Zr2Pd2AlSb [I-42d], holes / r²SCAN+SOC (remark: The undoped crystal's own electrons and holes change the coefficient by 10 μV/K or more up to 10¹⁹ per cm³ at 600 K and up to 10²⁰ at 900 K, and the second set's often at heavier doping and lower temperature too. Those values, of which some even have their sign reversed, hang on the gap, and on giving electrons and holes the same relaxation time. HSE06 gives these bands a gap of 0.79 eV) / Seebeck coefficient at 900 K (doping 1e+18 per cm³): -222 μV/K / Seebeck coefficient at 900 K (doping 1e+19 per cm³): -2 μV/K / Seebeck coefficient at 900 K (doping 1e+20 per cm³): 383 μV/K / Seebeck coefficient at 900 K (doping 1e+21 per cm³): 210 μV/K
La4O4Se3 [Amm2], holes / r²SCAN+SOC / Seebeck coefficient at 900 K (doping 1e+18 per cm³): 746 μV/K / Seebeck coefficient at 900 K (doping 1e+19 per cm³): 548 μV/K / Seebeck coefficient at 900 K (doping 1e+20 per cm³): 349 μV/K / Seebeck coefficient at 900 K (doping 1e+21 per cm³): 146 μV/K
BaAg2SiSeS3 [P1], holes / r²SCAN+SOC / Seebeck coefficient at 900 K (doping 1e+18 per cm³): 541 μV/K / Seebeck coefficient at 900 K (doping 1e+19 per cm³): 345 μV/K / Seebeck coefficient at 900 K (doping 1e+20 per cm³): 164 μV/K
H4 Li1 N2 Rb1 [#62], CB electrons / HSE06+SOC / Seebeck coefficient at 900 K (doping 1e+18 per cm³): -544 μV/K / Seebeck coefficient at 900 K (doping 1e+19 per cm³): -347 μV/K / Seebeck coefficient at 900 K (doping 1e+20 per cm³): -165 μV/K
Al3 Ir1 [#194], CB electrons / r²SCAN+SOC (remark: The undoped crystal's own electrons and holes change the coefficient by 10 μV/K or more up to 10²¹ per cm³ at 300 K, up to 10²¹ at 600 K and up to 10²¹ at 900 K, and the second set's often at heavier doping and lower temperature too. Those values hang on the overlap, and on giving electrons and holes the same relaxation time. HSE06 gives these bands no gap) / Seebeck coefficient at 900 K (doping 1e+18 per cm³): -7 μV/K / Seebeck coefficient at 900 K (doping 1e+19 per cm³): -7 μV/K / Seebeck coefficient at 900 K (doping 1e+20 per cm³): -7 μV/K / Seebeck coefficient at 900 K (doping 1e+21 per cm³): -7 μV/K
In1 Se3 Te1 [#11], CB electrons / HSE06+SOC / Seebeck coefficient at 900 K (doping 1e+18 per cm³): 13 μV/K / Seebeck coefficient at 900 K (doping 1e+19 per cm³): 12 μV/K / Seebeck coefficient at 900 K (doping 1e+20 per cm³): 9 μV/K / Seebeck coefficient at 900 K (doping 1e+21 per cm³): -10 μV/K
Ba3 Nb2 O9 Sr1 [#164], CB electrons / HSE06+SOC / Seebeck coefficient at 900 K (doping 1e+18 per cm³): -775 μV/K / Seebeck coefficient at 900 K (doping 1e+19 per cm³): -576 μV/K / Seebeck coefficient at 900 K (doping 1e+20 per cm³): -378 μV/K / Seebeck coefficient at 900 K (doping 1e+21 per cm³): -181 μV/K
Mo1 Ni1 P2 [#194], holes / r²SCAN+SOC (remark: The undoped crystal's own electrons and holes change the coefficient by 10 μV/K or more up to 10²¹ per cm³ at 300 K, up to 10²¹ at 600 K and up to 10²¹ at 900 K, and the second set's often at heavier doping and lower temperature too. Those values, of which some even have their sign reversed, hang on the overlap, and on giving electrons and holes the same relaxation time. r2SCAN can close a real gap. HSE06 gives these bands no gap) / Seebeck coefficient at 900 K (doping 1e+20 per cm³): -4 μV/K / Seebeck coefficient at 900 K (doping 1e+21 per cm³): 0 μV/K